Compound & Space group & Method & Remark & Result \\
\hline
monoclinic AgCd$_3$PS$_6$ & Cc, no. 9 & r²SCAN & - & volume of the conventional unit cell (44 atoms) 1025 Å³ \\
monoclinic HfWO$_4$ & C2/m, no. 12 & r²SCAN & - & volume of the conventional unit cell 321.2 Å³; number of atoms in the cell 24; volume per atom 13.38 Å³ \\
orthorhombic barium iodide & - & PBE & - & volume of the conventional unit cell 527.8 Å³; number of formula units Z 4; volume per atom 43.98 Å³ \\
monoclinic lithium metathiogermanate & C2/m, no. 12 & r²SCAN & - & volume of the conventional unit cell (24 atoms) 397.0 Å³ \\
Cs2YbBrCl3 & Cmcm & r²SCAN & - & volume of the conventional unit cell (28 atoms) 1004 Å³ \\
monoclinic AgVS$_2$ & C2/m, no. 12 & r²SCAN & - & volume of the conventional unit cell 154.0 Å³; number of formula units Z 2; volume per atom 19.25 Å³ \\
rhombohedral MnP$_2$FeO$_6$ & R3, no. 146 & PBE & - & volume of the conventional unit cell (hexagonal axes, Z = 3) 466.1 Å³; volume per atom 15.54 Å³ \\
orthorhombic PtNiSi$_2$ & Pmn2$_1$, no. 31 & PBEsol & - & volume of the conventional unit cell 107.6 Å³; number of formula units Z 2 \\
trigonal Rb$_2$Sr$_2$W$_2$O$_9$ & P-3m1, no. 164 & r²SCANh & - & volume of the conventional unit cell 219.6 Å³; number of atoms in the cell 15 \\
tetragonal TaPtRhZn & I-4m2, no. 119 & LDA & - & volume of the conventional unit cell (8 atoms) 115.1 Å³ \\
tetragonal Fe$_6$CoPt$_2$Mn & P4mm, no. 99 & SevenNet-0 (machine-learned potential) & - & volume of the conventional unit cell 123.6 Å³; number of atoms in the cell 10 \\
wolframite-type iron tungstate & - & HSE06+D3 & D3 may have made this false & volume of the conventional unit cell 131.6 Å³; number of formula units Z 2 \\
GaAl2As2Sb & Pm & HSE06 & - & volume of the conventional unit cell (12 atoms) 298.3 Å³ \\
hexagonal LaNiZn$_4$ & P-6m2, no. 187 & r²SCAN & - & volume of the conventional unit cell 101.6 Å³; number of atoms in the cell 6 \\
orthorhombic BaIn$_2$Al$_2$ & Imm2, no. 44 & PBEsol & - & volume of the conventional unit cell (Z = 2) 259.9 Å³ \\
rhombohedral Sr$_2$Ca & R-3m, no. 166 & AM05 & - & volume of the conventional unit cell (hexagonal axes) 442.1 Å³; number of formula units Z 3; volume per atom 49.12 Å³ \\
wurtzite ZnO & P63mc & PBEsol & - & volume of the conventional unit cell 47.19 Å³; number of formula units Z 2 \\
rhombohedral In$_4$GaP$_3$As$_2$ & R3m, no. 160 & r²SCAN & - & volume of the conventional unit cell (hexagonal axes, 30 atoms) 771.6 Å³ \\
LaAlSi2 & P-3m1 & HSE06 & - & volume of the conventional unit cell (8 atoms) 172.3 Å³ \\
monoclinic In$_3$AlSb$_2$As$_2$ & C2, no. 5 & PBEsol & - & volume of the conventional unit cell (16 atoms) 473.1 Å³ \\
cristobalite-like boron phosphate & - & revPBE+D3 & - & volume of the conventional unit cell 125.6 Å³; number of atoms in the cell 12 \\
cubic thallium(III) oxide & - & MS2 & - & volume of the conventional unit cell 1195 Å³; number of formula units Z 16; volume per atom 14.94 Å³ \\
tetragonal Sr$_2$PbSnO & P4/mmm, no. 123 & optPBE-vdW & - & volume of the conventional unit cell (Z = 1) 135.4 Å³ \\
BaMgS2 & Pmmn & PBEsol & - & volume of the conventional unit cell 197.4 Å³; number of atoms in the cell 8 \\
trigonal BaLuHO$_2$ & P3$_2$21, no. 154 & r²SCAN & - & volume of the conventional unit cell 238.2 Å³; number of formula units Z 3 \\
β-Ge3N4 & P63/m & PET-OMat-S+D3(BJ) (machine-learned potential) & - & volume of the conventional unit cell 174.9 Å³; number of formula units Z 2; volume per atom 12.49 Å³ \\
Sr2NiSi & R3m & PBEsol & - & volume of the conventional unit cell (hexagonal axes, Z = 3) 352.9 Å³ \\
cubic MgZrIrGa & F-43m, no. 216 & r²SCAN & - & volume of the conventional unit cell (16 atoms) 262.3 Å³ \\
tetragonal Cs$_8$K$_2$Cu$_2$O$_4$TeS & I4/mmm, no. 139 & GAM & - & volume of the conventional unit cell 1356 Å³; number of atoms in the cell 36; volume per atom 37.68 Å³ \\
monoclinic hydrogen trititanate & C2/m, no. 12 & vdW-DF2 & - & volume of the conventional unit cell 594.7 Å³; number of formula units Z 4; volume per atom 12.39 Å³ \\
tetragonal Hf$_2$FeCd & P4/mmm, no. 123 & PET-OMat-S (machine-learned potential) & - & volume of the conventional unit cell (4 atoms) 74.16 Å³ \\
hexagonal Cu$_3$BrCl$_3$ & P6$_3$/m, no. 176 & r²SCAN+U+rVV10 & - & volume of the conventional unit cell 340.1 Å³; number of atoms in the cell 14 \\